First-principles data

Task: estimate the r2SCAN result for a neutral O vacancy in KSb(PO₄)₂ (R-3) (18f site at (0.02, 0.38, 0.88), O-rich conditions).
Answer: unrelaxed formation energy 4.79 eV and change of net moment 0.0 μB

Task: estimate the r2SCAN result for Zr₂Pt₉Ga (P4/mmm).
Answer: nearest neighbours (Pt–Ga) 2.78 Å, nearest neighbours (Pt–Pt) 2.78 Å and nearest neighbours (Zr–Pt) 2.81 Å

Task: estimate the r²SCAN+U result for Mn₆O₇F₅ (Cm).
Answer: mean electron mass 7.50 electron masses

Q: What does HSE06+BSE give for GaN (P-6m2)?
A: The refractive index at 589 nm with excitons is 2.554.
Measurements on GaN (wurtzite, P63mc) find a refractive index of 2.3 (at 1550 nm).

Task: estimate the r2SCAN result for CaPdTeO₆ (P-31c).
Answer: rms displacement along one axis at 298 K (Ca) 0.081 Å, rms displacement along one axis at 298 K (Pd) 0.060 Å, rms displacement along one axis at 298 K (Te) 0.061 Å and rms displacement along one axis at 298 K (O) 0.083 Å

Task: estimate the r²SCAN with HSE06 band edges result for BiTeO₄ (C2).
Answer: p type limit above valence band 1.62 eV and n type limit below conduction band 1.50 eV

Task: estimate the r²SCAN+rVV10 result for Tl3Hg2Cl7 (I4/mmm).
Answer: nearest neighbours (Hg–Cl) 2.54 Å and nearest neighbours (Tl–Cl) 3.05 Å

Q: What does r2SCAN give for the (110) surface of beta-AgGaO₂ (terminated by Ag over Ag and O, from the bulk band edges)?
A: The surface electron affinity is 4.92 eV.

Task: estimate the r²SCAN+rVV10 result for Ba₂TeS (R-3m).
Answer: mean on site force constant (Ba) 65 N/m, mean on site force constant (Te) 64 N/m and mean on site force constant (S) 52 N/m

Task: estimate the r²SCANh result for KHI₂ (Pnnm).
Answer: calculated band gap 5.17 eV

Task: estimate the r2SCAN result for KRuIO6 (P312).
Answer: electron density of states mass 14 m_e, effective density of conduction states at 300 K 1.3e+21 per cm³, distance to the next conduction band of its spin 0.10 eV, distance to the conduction bottom of the other spin 1.18 eV, hole mass 1.5 m_e and hole density of states mass 2.3 m_e

Q: What does r2SCAN give for CuFe₂Rh₃S₈ (R3m)?
A: The elastic constant (C11) is 181 GPa, the elastic constant (C12) is 82.2 GPa, the elastic constant (C13) is 71.2 GPa, the elastic constant (C33) is 148 GPa, the elastic constant (C44) is 44.3 GPa and the elastic constant (C14) is 0.8 GPa.